Within r²SCAN, Sc3WN5 (R-3m) is found to have a ρ$_{calc}$ of 5.67 g/cm³ and an energy of cohesion of 6.44 eV per atom.
Within r²SCAN, monoclinic AgGaSiO$_5$ (C2/c, no. 15) is found to have a ρ$_{calc}$ of 4.26 g/cm³, an energy relative to competing phases of 57 meV/atom and an energy of cohesion of 4.86 eV per atom.
tetragonal Ti$_2$Ge$_2$O$_5$ (P-4m2, no. 115) was studied in r²SCAN+U, where its ρ$_{calc}$ equals 4.53 g/cm³, its energy relative to competing phases equals 47 meV/atom and its electronic density of states at the Fermi level N(E$_F$) equals 0.01 per eV per atom.
LiPrSn2 (Cmcm) was studied in r²SCAN, where its ρ$_{calc}$ equals 6.50 g/cm³.
tetragonal CuCd$_2$GaTe$_4$ (I-42m, no. 121) was studied in r²SCAN, where its ρ$_{calc}$ equals 5.79 g/cm³, its energy relative to competing phases equals 25 meV/atom and its energy of cohesion equals 2.68 eV per atom.
amorphous Nb44Ta21W18Ti17 oxide was studied in r²SCAN+rVV10 (remark: a learned potential made the glass), where its volumetric mass density equals 4.930 g/cm³, its elastic modulus equals 64.707 GPa, its average cation coordination number equals 5.420, its bond length (mean) equals 1.924 Å and its formation energy per atom equals -2.805 eV per atom.
Within r²SCAN+rVV10, CoTe5 (P-3m1) is found to have a ρ$_{calc}$ of 7.11 g/cm³, an energy relative to competing phases of 106 meV/atom, an energy of cohesion of 2.91 eV per atom and an electronic density of states at the Fermi level N(E$_F$) of 0.33 per eV per atom.
tetragonal sodium bromide (NaBr) (P4$_2$/mnm, no. 136) was studied in r²SCAN, where its ρ$_{calc}$ equals 2.356 g/cm³, its avg. NN distance r$_{NN}$ equals 2.816 Å and its mean nearest-neighbour (NN) distance of bromine for a coordination number of 4 equals 2.834 Å. As measured, NaBr (NaCl structure, Fm-3m) has a density of 3.2 g/cm³.
Within r²SCAN, AuAs2 (C2/c) is found to have a ρ$_{calc}$ of 8.78 g/cm³, an energy relative to competing phases of 5 meV/atom, an energy of cohesion of 3.07 eV per atom and an electronic density of states at the Fermi level N(E$_F$) of 0.38 per eV per atom.
tetragonal Sr$_2$Th$_5$V$_8$O$_{32}$ (P-4, no. 81) was studied in r²SCAN, where its ρ$_{calc}$ equals 5.99 g/cm³, its energy relative to competing phases equals 11 meV/atom and its energy of cohesion equals 6.63 eV per atom.
tetragonal Ca$_2$Cu$_3$AuAs$_4$ (P-4m2, no. 115) was studied in r²SCAN, where its ρ$_{calc}$ equals 6.91 g/cm³.
orthorhombic Cs$_3$LiPb$_4$ (Cmcm, no. 63) was studied in r²SCAN, where its ρ$_{calc}$ equals 5.95 g/cm³, its energy relative to competing phases equals -20 meV/atom and its energy of cohesion equals 2.27 eV per atom.
zinc tin oxide glass (Zn$_{0.68}$Sn$_{0.32}$O$_{1.32}$) was studied in r²SCAN+rVV10 (remark: a learned potential made the glass), where its volumetric mass density equals 6.183 g/cm³, its elastic modulus equals 117 GPa, its average cation coordination number equals 4.87, its bond length (mean) equals 2.029 Å and its formation energy per atom equals -1.65 eV per atom.
In$_{0.67}$Si$_{0.15}$Sn$_{0.1}$Zn$_{0.08}$O$_x$ glass was studied in r²SCAN+rVV10 (remark: a learned potential made the glass), where its density d equals 6.15 g/cm³.
Within r²SCAN, tetragonal Sr$_2$GaNbO$_6$ (I4/m, no. 87) is found to have a ρ$_{calc}$ of 5.88 g/cm³.
orthorhombic MgAl$_2$SiN$_4$ (Pnma, no. 62) was studied in r²SCAN+rVV10, where its ρ$_{calc}$ equals 3.20 g/cm³, its energy relative to competing phases equals 20 meV/atom and its energy of cohesion equals 5.70 eV per atom.
As–Te glass (16 at.% As and 84 at.% Te) was studied in r²SCAN+rVV10, where its volumetric mass density equals 5.627 g/cm³, its elastic modulus equals 18.021 GPa, its average coordination number Z equals 2.347, its bond length (mean) equals 2.777 Å and its formation energy per atom equals 0.126 eV per atom.
Within r²SCAN+rVV10, orthorhombic Ag$_2$TaSbO$_6$ (Pbca, no. 61) is found to have a ρ$_{calc}$ of 8.03 g/cm³, an energy relative to competing phases of 13 meV/atom and an energy of cohesion of 5.18 eV per atom.
Within a learned potential, Si-Ta-Al-O-N glass (cation ratio Si:Ta:Al = 47:43:10, N/(N+O) = 0.35) is found to have a volumetric mass density of 5.085 g/cm³, an atomic density of 71.393 atoms/nm³ and an average cation coordination number of 4.539.
Within r²SCAN, tetragonal CaZrN$_2$ (I4$_1$/amd, no. 141) is found to have a ρ$_{calc}$ of 5.027 g/cm³, an avg. NN distance r$_{NN}$ of 2.241 Å, a unit cell dimension a of 4.691 Å, a c-axis length of 9.568 Å and an average distance from the Zr site to its 6 nearest neighbors of 2.303 Å.
Within r²SCAN+rVV10, monoclinic RuVO$_5$ (Cc, no. 9) is found to have a ρ$_{calc}$ of 5.35 g/cm³, an energy relative to competing phases of 18 meV/atom and an energy of cohesion of 5.47 eV per atom.
orthorhombic SnSi$_7$ (Pmm2, no. 25) was studied in PBEsol, where its ρ$_{calc}$ equals 3.038 g/cm³, its avg. NN distance r$_{NN}$ equals 2.377 Å, its unit cell dimension a equals 3.933 Å, its b equals 7.879 Å, its c-axis length equals 5.561 Å and its average distance from the Sn site to its 4 nearest neighbors equals 2.550 Å.
stannite Cu$_2$CdSiTe$_4$ (I-42m, no. 121) was studied in r²SCAN+rVV10, where its ρ$_{calc}$ equals 5.86 g/cm³, its energy relative to competing phases equals 8 meV/atom and its energy of cohesion equals 3.26 eV per atom. In the lab, it shows a density of 5.86 g/cm³ (stannite, 300 K, X-ray).
glassy Fe–Cu–B (72 at.% Fe, 5 at.% Cu and 23 at.% B) was studied in r²SCAN (remark: a learned potential made the glass), where its density d equals 7.35 g/cm³.
Dy4MgAl2ZrO12 (P-1) was studied in r²SCAN+rVV10, where its ρ$_{calc}$ equals 7.59 g/cm³.
Within r²SCAN, orthorhombic Fe$_3$Al$_2$Si$_4$ (Cmcm, no. 63) is found to have a ρ$_{calc}$ of 5.06 g/cm³, an energy relative to competing phases of 26 meV/atom, an energy of cohesion of 4.68 eV per atom and an electronic density of states at the Fermi level N(E$_F$) of 0.17 per eV per atom.
Within r²SCAN+rVV10, Si-O-N glass (N/(N+O) = 0.48) (remark: a learned potential made the glass) is found to have a density d of 2.77 g/cm³.
Within r²SCAN, hexagonal LuFe$_4$B (P6/mmm, no. 191) is found to have a ρ$_{calc}$ of 8.89 g/cm³, an energy relative to competing phases of 34 meV/atom, an energy of cohesion of 5.05 eV per atom and an electronic density of states at the Fermi level N(E$_F$) of 0.36 per eV per atom.
Mo2O3 (Ia-3) was studied in r²SCAN+U, where its ρ$_{calc}$ equals 6.41 g/cm³ and its energy relative to competing phases equals 86 meV/atom.
Within r²SCAN, triclinic K$_{24}$Ag$_7$MgF$_{48}$ (P-1, no. 2) is found to have a ρ$_{calc}$ of 3.33 g/cm³, an energy relative to competing phases of 1 meV/atom, an energy of cohesion of 3.49 eV per atom and an electronic density of states at the Fermi level N(E$_F$) of 0.25 per eV per atom.
glassy Fe–Si–B (66 at.% Fe, 10 at.% Si and 24 at.% B) was studied in r²SCAN (remark: a learned potential made the glass), where its density d equals 6.86 g/cm³.
Within r²SCAN, Sc2TeO6 (P321) is found to have a ρ$_{calc}$ of 4.88 g/cm³, an energy relative to competing phases of -77 meV/atom and an energy of cohesion of 5.74 eV per atom.